First-principles data

Y-Cu-In compound Y12Cu6In [Im-3] by r2SCAN => ħω_p 1.58 eV, √⟨v_F²⟩ 2.43 ×10⁵ m/s, figure of merit ρ0λ 50.3 ×10⁻¹⁶ Ω m²
InNb4S8 [P63/mmc] by r2SCAN => ħω_p 2.05 eV, √⟨v_F²⟩ 3.20 ×10⁵ m/s, figure of merit ρ0λ 39.4 ×10⁻¹⁶ Ω m², lowest plasma frequency ωp 1.99 eV, ωp,max 2.08 eV, ρ × λ (best axis) 34.7 ×10⁻¹⁶ Ω m²
WNi2Rh2 [C2/m] by r2SCAN => ħω_p 4.01 eV, √⟨v_F²⟩ 2.56 ×10⁵ m/s, figure of merit ρ0λ 9.35 ×10⁻¹⁶ Ω m², lowest plasma frequency ωp 3.82 eV, ωp,max 4.22 eV, ρ × λ (best axis) 8.70 ×10⁻¹⁶ Ω m²
LaPtGe (lanthanum platinum germanide) [P-6m2] by r2SCAN => ħω_p 3.97 eV, √⟨v_F²⟩ 4.32 ×10⁵ m/s, figure of merit ρ0λ 15.4 ×10⁻¹⁶ Ω m², lowest plasma frequency ωp 2.99 eV, ωp,max 4.38 eV, ρ × λ (best axis) 13.7 ×10⁻¹⁶ Ω m²
RaGdMn2O5 (radium gadolinium manganese oxide) [P4/mmm] by r²SCAN+U => ħω_p 2.62 eV, √⟨v_F²⟩ 6.46 ×10⁵ m/s, figure of merit ρ0λ 46.3 ×10⁻¹⁶ Ω m², lowest plasma frequency ωp 0.02 eV, ωp,max 3.20 eV, ρ × λ (best axis) 30.9 ×10⁻¹⁶ Ω m²
TbCuAs2 (terbium copper arsenide) [P4/nmm] by r2SCAN => ħω_p 5.42 eV, √⟨v_F²⟩ 11.1 ×10⁵ m/s, figure of merit ρ0λ 20.6 ×10⁻¹⁶ Ω m², lowest plasma frequency ωp 1.22 eV, ωp,max 6.59 eV, ρ × λ (best axis) 14.0 ×10⁻¹⁶ Ω m²
Ba-Mg-Ag-Zn compound Ba2MgAgZn2 [Ibam] by r2SCAN => ħω_p 2.68 eV, √⟨v_F²⟩ 3.40 ×10⁵ m/s, figure of merit ρ0λ 24.9 ×10⁻¹⁶ Ω m², lowest plasma frequency ωp 1.96 eV, ωp,max 3.06 eV, ρ × λ (best axis) 19.5 ×10⁻¹⁶ Ω m²
Ba-Sr-Zn compound Ba2Sr3Zn7 [P-62m] by r2SCAN => ħω_p 2.59 eV, √⟨v_F²⟩ 3.43 ×10⁵ m/s, figure of merit ρ0λ 30.0 ×10⁻¹⁶ Ω m², lowest plasma frequency ωp 1.47 eV, ωp,max 3.97 eV, ρ × λ (best axis) 15.0 ×10⁻¹⁶ Ω m²
Ti-Al-Sn compound Ti12AlSn3 [Pmmm] by r2SCAN => ħω_p 2.28 eV, √⟨v_F²⟩ 2.15 ×10⁵ m/s, figure of merit ρ0λ 22.1 ×10⁻¹⁶ Ω m², lowest plasma frequency ωp 2.21 eV, ωp,max 2.34 eV, ρ × λ (best axis) 21.1 ×10⁻¹⁶ Ω m²
K3LiAuO4 (potassium lithium gold oxide) [C2/c] by r2SCAN => ħω_p 0.62 eV, √⟨v_F²⟩ 0.53 ×10⁵ m/s, figure of merit ρ0λ 73.7 ×10⁻¹⁶ Ω m², lowest plasma frequency ωp 0.42 eV, ωp,max 0.89 eV, ρ × λ (best axis) 39.4 ×10⁻¹⁶ Ω m²
Pa2FePt3Si4 [P-4m2] by r2SCAN => ħω_p 2.25 eV, √⟨v_F²⟩ 3.09 ×10⁵ m/s, figure of merit ρ0λ 32.4 ×10⁻¹⁶ Ω m², lowest plasma frequency ωp 1.79 eV, ωp,max 2.46 eV, ρ × λ (best axis) 27.4 ×10⁻¹⁶ Ω m²
SrRhPdSn2 [P4/nmm] by r2SCAN => ħω_p 4.24 eV, √⟨v_F²⟩ 5.39 ×10⁵ m/s, figure of merit ρ0λ 15.5 ×10⁻¹⁶ Ω m², lowest plasma frequency ωp 2.81 eV, ωp,max 4.80 eV, ρ × λ (best axis) 12.1 ×10⁻¹⁶ Ω m²